DFT results

chalcopyrite MgGeP2 (110)/tetragonal CuAlSe2 (110) | r2SCAN+rVV10 with dielectric-dependent hybrid r2SCAN band edges (remark: not checked against measurements) | valence band offset ΔE_v (positive if lower in CuAlSe2): -0.07 eV | conduction band offset ΔE_c (positive if lower in CuAlSe2): -0.37 eV
Ce3CuGeS7 (P63, no. 173), 300 K | DFT (r2SCAN) | median mean free path (MFP) of heat-conducting phonons: 52 nm | median group velocity of heat-carrying phonons: 2.4 km s⁻¹ | median relaxation time τ of the heat carriers: 17 ps
barium lanthanum indate (BaLaInO4) (Pca21, no. 29) | DFT (r2SCAN) | hull distance: 35 meV per atom | energy of cohesion: 5.60 eV/atom | theoretical density: 6.58 g/cm³
tetragonal LaPt2Ge2 | optB88-vdW (remark: doubtful: it includes the strain energy of another functional's geometry) | E_form: -0.89 eV/atom
La3Cu4Ag2 (C2/m, no. 12) | DFT (r2SCAN) | mean Bader charge on lanthanum atoms: 1.45 e | mean Bader charge on copper atoms: -0.66 e | mean Bader charge on silver atoms: -0.86 e
Sc6MgZr (P4/mmm, no. 123) | DFT (r2SCAN) | density of states at the Fermi level: 1.35 per eV per atom
MnPt5 (Cmmm, no. 65), (010)-plane biaxial strain: +2% | HISS | near-Fermi-level density of states (DOS, window half-width ≈ 0.2 eV): 0.308 states/eV per atom | spin polarization around the Fermi energy: -16.21 % | maximum site-projected spin moment: 4.423 μB
Pb3HgSn2Te6 (Amm2, no. 38) | PET-OMAD-S (machine-learned potential) | atomic volume: 31.6 Å3/atom